## CaAg(001)/SnO(001)
r²SCAN+rVV10 results
remark: this method failed a lab check: work of separation
work of interfacial separation: 0.708 J m-2

## Im-3m Li(110) on P4/mmm MnAl(101), fit 3
r²SCAN+rVV10 results
work of interfacial separation: 1.84 J m-2
d_min (film–substrate): 2.57 Å
contact potential difference: -1.40 eV

## Pb(001) on LaAlO3(11−20) (rhombohedral perovskite structure)
r²SCAN+rVV10 results
remark: this method failed a lab check: a work of adhesion's change between two substrates
work of separation (WoS): 0.48 J m-2
interfacial work of adhesion (bounded above by 2γ of the metal): 0.48 J m-2
contact angle: 88 degrees

## P-4m2 HgCdTe2(100) [zincblende (110)] on F-43m BAs(110), fit 2
r²SCAN+rVV10 results
work of interfacial separation: 0.736 J m-2
d_min (film–substrate): 2.38 Å
interfacial dipole: -0.774 eV

## P63/mmc Lu(0001) on P63/mcm Sc5Ge3(0001)
r²SCAN+rVV10 results
work of interfacial separation: 2.46 J m-2
d_min (film–substrate): 2.80 Å
contact potential difference: -0.467 eV

## MoSi2(110)/InGaP2(100) [zincblende (110)]
r²SCAN+rVV10 results
remark: this method failed a lab check: work of separation
work of interfacial separation: 1.67 J m-2

## NdTe(100)/Mg(10-10)
r²SCAN+rVV10 results
work of interfacial separation: 0.801 J m-2
d_min (film–substrate): 3.22 Å
contact potential difference: -0.484 eV

## Al(100)/Co2FeGa(100), lattice match 2
r²SCAN+rVV10 results
work of interfacial separation: 5.39 J m-2
d_min (film–substrate): 2.43 Å
contact potential difference: 0.0380 eV

## Fm-3m BaTe(100) on I-42m Zr3GeO8(001)
r²SCAN+rVV10 results
work of interfacial separation: 0.756 J m-2
d_min (film–substrate): 2.81 Å
interfacial dipole: -0.800 eV

## SrHCl(001)/RbHgF3(100)
r²SCAN+rVV10 results
work of interfacial separation: 0.55 J m-2
d_min (film–substrate): 2.46 Å
interfacial dipole: 1.49 eV

## P63/mmc BN(0001) on F-43m CdTe(110)
r²SCAN+rVV10 results
work of interfacial separation: 0.209 J m-2
d_min (film–substrate): 3.57 Å
interfacial dipole: -0.163 eV

## I-42d ZnSnP2(110) on I-42d CuAlSe2(110)
r²SCAN+rVV10 results
work of separation (WoS): 1.58 J m-2
closest approach of atoms across the junction: 2.20 Å
interfacial dipole: -0.05 eV

## Te4O9(0001)/Ga4GeO8(20-1)
r²SCAN+rVV10 results
work of interfacial separation: 0.253 J m-2
d_min (film–substrate): 2.73 Å
interfacial dipole: 0.236 eV

## Cmc21 BaZnF4(010) on I-42d AgInS2(110)
r²SCAN+rVV10 results
work of interfacial separation: 0.64 J m-2
d_min (film–substrate): 2.22 Å
interfacial dipole: -0.66 eV

## CaGeN2(001)/InGa3N4(010) [wurtzite (11-20)]
r²SCAN+rVV10 results
work of interfacial separation: 3.06 J m-2
d_min (film–substrate): 1.89 Å
interfacial dipole: -1.85 eV

## F-43m ZnS(111)A on C2/c ZrMo2O8(20-1)
r²SCAN+rVV10 results
work of interfacial separation: 1.32 J m-2
d_min (film–substrate): 1.86 Å
interfacial dipole: -0.530 eV

## TiAl(101)/Si2N2O(010), lattice match 2
r²SCAN+rVV10 results
remark: this method failed a lab check: work of separation
work of interfacial separation: 2.65 J m-2

## Pm-3m HoHg(110) on P-4m2 HgCdTe2(112) [zincblende (110)]
r²SCAN+rVV10 results
remark: this method failed a lab check: work of separation
work of interfacial separation: 1.53 J m-2

## Pnma CaSnO3(100) on Cmc21 HfGeTe4(010)
r²SCAN+rVV10 results
work of interfacial separation: 0.44 J m-2
d_min (film–substrate): 2.44 Å
interfacial dipole: -0.08 eV

## ScPdSb(110)/Xe(100), lattice match 2
r²SCAN+rVV10 results
work of interfacial separation: 0.210 J m-2
d_min (film–substrate): 3.25 Å
interfacial dipole: 1.07 eV

## Ti2AlN(10-10)/YPO4(100)
r²SCAN+rVV10 results
remark: this method failed a lab check: work of separation
work of interfacial separation: 0.64 J m-2

## P63/mmc Nb4AlC3(0001) on P63/mmc WS2(0001)
r²SCAN+rVV10 results
remark: this method failed a lab check: work of separation
work of interfacial separation: 2.08 J m-2

## Sb2Se3(100)/Cu3VSe4(110)
r²SCAN+rVV10 results
work of interfacial separation: 0.471 J m-2
d_min (film–substrate): 2.35 Å
interfacial dipole: -0.358 eV

## Ra(110)/Sr2SnS4(100)
r²SCAN+rVV10 results
remark: this method failed a lab check: work of separation
work of interfacial separation: 1.66 J m-2

## Al(111) on top of MgF2(100) (rutile type)
r²SCAN+rVV10 results
remark: this method failed a lab check: a work of adhesion's change between two substrates
work of separation (WoS): 0.23 J m-2
interfacial work of adhesion (bounded above by 2γ of the metal): 0.23 J m-2
contact angle: 141 degrees

## AlP(100)/SrTe(100)
r²SCAN+rVV10 results
work of interfacial separation: 0.75 J m-2
d_min (film–substrate): 2.62 Å
interfacial dipole: 1.10 eV

## Pm-3m Sc3InN(100) on R-3m Bi2GeTe4(0001)
r²SCAN+rVV10 results
remark: this method failed a lab check: work of separation
work of interfacial separation: 2.20 J m-2

## SrP(10-10)/TaON(111)
r²SCAN+rVV10 results
work of interfacial separation: 1.33 J m-2
d_min (film–substrate): 2.32 Å
interfacial dipole: -2.16 eV

## LaOBr(001)/Ge(100), lattice match 4
r²SCAN+rVV10 results
work of interfacial separation: 0.291 J m-2
d_min (film–substrate): 2.86 Å
interfacial dipole: -0.245 eV

## HfS3(001)/IrF3(10-14)
r²SCAN+rVV10 results
work of interfacial separation: 1.58 J m-2
d_min (film–substrate): 2.20 Å
interfacial dipole: -2.33 eV

## PtCoO2(0001)/ZrTe(11-20), lattice match 3
r²SCAN+rVV10 results
work of interfacial separation: 4.38 J m-2
d_min (film–substrate): 2.48 Å
contact potential difference: 1.31 eV

## Ag(111) on CoSi2(110) (fluorite structure)
r²SCAN+rVV10 results
work of separation (WoS): 2.35 J m-2
interfacial work of adhesion (bounded above by 2γ of the metal): 2.35 J m-2
contact angle: 26 degrees
interfacial spacing d: 2.21 Å